{"compound": "orthorhombic Ti6InSn", "space_group": "Pmm2, No. 25", "system": "1 + 1 superlattice", "method": "DFT-r2SCAN", "mean distance from Sn to its 12 nearest neighbours [Å]": 2.944}